Computed values

With DFT-r2SCAN, we obtain for ThTe2 (space group Pnma) a volume of the unit cell (Z = 4) of 384.2 Å³ and a volume per atom of 32.02 Å³.
With r2SCAN+D3(BJ), we obtain for Sc6Pd2GaSn3 (space group I4mm) a volume of the unit cell of 482.4 Å³ and a number of atoms in the cell of 24.
With DFT-PBEsol, we obtain for V2ReCuAs2 (space group Imma) a volume of the unit cell (24 atoms) of 340.9 Å³.
Calculations on Ni4O5 (space group P-3m1) with DFT-r2SCAN yield a volume of the unit cell (9 atoms) of 91.71 Å³ and a volume per atom of 10.19 Å³.
Calculations on MgRh3B (space group Amm2) with HISS yield a volume of the unit cell (10 atoms) of 129.2 Å³ and a volume per atom of 12.92 Å³.
With DFT-PBEsol, we obtain for Ti2VPt (space group P4/mmm) a volume of the unit cell (4 atoms) of 59.17 Å³.
Calculations on CaZn7O8 (space group P3m1) with DFT-r2SCAN yield a volume of the unit cell (16 atoms) of 199.7 Å³.
Calculations on Li2PdBr6 (space group P-31m) with r2SCAN+rVV10 yield a volume of the unit cell (9 atoms) of 227.2 Å³.